Calculated properties

CrOF2 in P4/mmm, #123 / MACE-MPA-0 (machine-learned potential) (remark: not the ground state) / volume of the conventional unit cell (4 atoms) 55.32 Å³
elpasolite Cs2NaYBr6 / DFT-PBEsol / volume of the conventional unit cell 1415 Å³ / number of formula units Z 4 / volume per atom 35.37 Å³
La-Pd-Ag-Ga compound La2Pd4AgGa3 in P-4m2, #115 / PET-OMat-S (machine-learned potential) (remark: doubtful: it relaxed to a cell whose proportions differ from the given one's by over 8%) / volume of the unit cell (Z = 1) 203.8 Å³ / volume per atom 20.38 Å³
YSi2N3 in Cmcm, #63 / DFT-r2SCAN / conventional cell volume (Z = 4) 298.8 Å³ / volume per atom 12.45 Å³
hafnium vanadium titanium nitride HfVTi2N4 in Pmm2, #25 / r2SCAN+D3(BJ)+SOC / conventional cell volume (8 atoms) 77.58 Å³
zinc tin oxide ZnSnO2 in P4mm, #99 / PBE+D3(BJ) / cell volume V (Z = 1) 66.78 Å³
thallium tin bromide TlSnBr3 in R3c, #161 / r2SCAN+rVV10 / unit-cell volume (hexagonal axes) 1031 Å³ / number of formula units Z 6 / volume per atom 34.37 Å³
vanadium germanide V3Ge5 in Pnna, #52 / DFT-r2SCAN / cell volume (Z = 4) 498.2 Å³
scandium aluminum oxide ScAl3O6 in P-3m1, #164 / DFT-PBE / unit cell volume (10 atoms) 99.75 Å³
manganese nickel molybdenum oxide Mn2NiMoO6 in R3, #146 / SevenNet-l3i5 (machine-learned potential) / unit cell volume (hexagonal axes, Z = 3) 343.4 Å³
Pd-Co-Sn compound Pd5Co2Sn in I4/mmm, #139 / DFT-r2SCAN / unit cell volume (Z = 2) 234.3 Å³
Mn-Co-Pt compound MnCo5Pt2 in I4/mmm, #139 / DFT-r2SCAN / cell volume (Z = 2) 201.7 Å³
SnSeO5 in Pnma / DFT-r2SCAN / volume of the unit cell 457.3 Å³ / number of formula units Z 4
Cs2La6Ge5Se7 in P-62m, #189 / DFT-r2SCAN / cell volume V (20 atoms) 660.8 Å³
hafnium titanium silicide HfTi2Si3 in Cmmm, #65 / DFT-PBEsol / cell volume V 181.4 Å³ / number of atoms in the cell 12
C5H5I3GaN in P2_1/c, #14 / BEEF-vdW / unit cell volume 1324 Å³ / number of formula units Z 4
barium gallium oxide Ba2GaO4 in I4/mmm, #139 / SevenNet-0 (machine-learned potential) / unit cell volume (14 atoms) 222.7 Å³
double perovskite Sr2CaIrO6 / DFT-PBEsol (remark: not the ground state) / cell volume 270.9 Å³ / number of formula units Z 2
ZrPd2Mg in P63/mmc / DFT-PBEsol / volume of the conventional unit cell 140.2 Å³ / number of atoms in the cell 8
CON2S2 in C2/c, #15 / r2SCAN+rVV10 / unit-cell volume (Z = 4) 373.0 Å³
SnGeTe2 in P4/mmm / PET-MAD-S 1.6 (machine-learned potential) / unit cell volume 118.8 Å³ / number of atoms in the cell 4
SrS (strontium monosulfide) in Pm-3m, #221 / SevenNet-l3i5 (machine-learned potential) / conventional cell volume 49.29 Å³ / number of formula units Z 1
Ti4NiPd in P4/mmm / DFT-r2SCAN / unit cell volume (Z = 1) 91.16 Å³
TaN in P-62m / DFT-r2SCAN / cell volume V 68.47 Å³ / number of atoms in the cell 6